PBEsol+DMFT predicts that MgYNiCu [F-43m] (on the lattice of MgScNiCu) has an electronic heat capacity coefficient γ of 5.520 mJ/(mol K²).

r²SCAN gives Ca4LaGa5 [No. 123] an energy above hull of 81 meV/atom, a cohesive energy of 3.15 eV/atom, a states at Fermi level of 0.50 per eV per atom, an unenhanced Sommerfeld coefficient of 11.8 mJ/(mol K²) and a density of 4.34 g/cm³.

r²SCAN predicts that CuAuIn4 [No. 123] has a heat capacity at constant pressure at 300 K of 153.06 J/(mol K) and an entropy at 298.15 K of 265.92 J/(mol K).

PET-MAD, harmonic, at constant volume, on a structure that the potential relaxed and DFT didn't gives BaTi2Se5 [No. 11] a harmonic heat capacity at 298 K by a learned potential of 190.4 J/(mol K).

r²SCAN gives Hf3ZrIr12 [No. 123] an energy above hull of 0.0 meV/atom, a cohesive energy of 7.73 eV/atom, a states at Fermi level of 0.67 per eV per atom, an unenhanced Sommerfeld coefficient of 25.3 mJ/(mol K²), a density of 19.83 g/cm³ and a formation energy with spin-orbit coupling of -0.829 eV/atom.

r²SCAN+rVV10 gives SrLa2AlN [No. 123] an energy above hull of 58 meV/atom, a cohesive energy of 4.57 eV/atom, a states at Fermi level of 0.54 per eV per atom, an unenhanced Sommerfeld coefficient of 6.35 mJ/(mol K²) and a density of 5.03 g/cm³.

r²SCAN predicts that Y5Ru4Pt [No. 123] has an energy above hull of 19 meV/atom, a cohesive energy of 5.66 eV/atom, a states at Fermi level of 0.49 per eV per atom, an unenhanced Sommerfeld coefficient of 11.5 mJ/(mol K²), a density of 8.75 g/cm³ and a formation energy with spin-orbit coupling of -0.506 eV/atom.

PBEsol+DMFT gives the (110) surface of MgNi2Sb [Fm-3m] (4.3 Å film) an electronic heat capacity coefficient γ of 4.428 mJ/(mol K²).

r²SCAN predicts that α-iron tetraphosphide (FeP4) [No. 14] has a vibrational entropy (50 K) of 1.5 J/(mol K), a vibrational entropy (100 K) of 12.0 J/(mol K), a vibrational entropy (200 K) of 49.5 J/(mol K), a vibrational entropy (298 K) of 85.0 J/(mol K), a vibrational entropy (600 K) of 162.0 J/(mol K) and a vibrational entropy (1000 K) of 223.0 J/(mol K).

r²SCAN+rVV10 gives Ca5Se4S [No. 71] an isochoric heat capacity (50 K) of 65 J/(mol K), an isochoric heat capacity (100 K) of 160 J/(mol K), an isochoric heat capacity (200 K) of 220 J/(mol K), an isochoric heat capacity (298 K) of 236 J/(mol K), an isochoric heat capacity (600 K) of 246 J/(mol K) and an isochoric heat capacity (1000 K) of 248 J/(mol K).

r²SCAN predicts that Gd2GeO5 [No. 14] has an isochoric heat capacity (50 K) of 29.6 J/(mol K), an isochoric heat capacity (100 K) of 73.6 J/(mol K), an isochoric heat capacity (200 K) of 128.0 J/(mol K), an isochoric heat capacity (298 K) of 156.0 J/(mol K), an isochoric heat capacity (600 K) of 185.6 J/(mol K) and an isochoric heat capacity (1000 K) of 194.4 J/(mol K).

r²SCAN+U gives CdCo2F6 [No. 162] an isochoric heat capacity (50 K) of 38.7 J/(mol K), an isochoric heat capacity (100 K) of 97.2 J/(mol K), an isochoric heat capacity (200 K) of 167.4 J/(mol K), an isochoric heat capacity (298 K) of 194.4 J/(mol K), an isochoric heat capacity (600 K) of 216.0 J/(mol K) and an isochoric heat capacity (1000 K) of 221.4 J/(mol K).